[r2SCAN] Pb2SnS3 in Pmmn, No. 59: unit cell volume = 319.2 Å³, number of formula units Z = 2
[r²SCAN+SOC] TiTaAlC in P-3m1, No. 164: unit cell volume = 112.4 Å³, number of atoms in the cell = 8
[LDA] Pd2AsP3 in P1, No. 1: unit cell volume = 100.5 Å³, number of formula units Z = 1
[PBEsol] CaCdGeP2 in P63mc: unit cell volume (10 atoms) = 226.5 Å³, volume per atom = 22.65 Å³
[LDA] antifluorite dicalcium germanide: unit cell volume (12 atoms) = 354.6 Å³, volume per atom = 29.55 Å³
[PET-MAD-S 1.6 (machine-learned potential)] ScLuF6 in P2/m: unit cell volume (8 atoms) = 102.7 Å³
[SOGGA11] Y2S2Se in C2: unit cell volume = 559.8 Å³, number of atoms in the cell = 20, volume per atom = 27.99 Å³
[HSE06] Al5InNP3As2 in Pm, No. 6: unit cell volume = 240.8 Å³, number of atoms in the cell = 12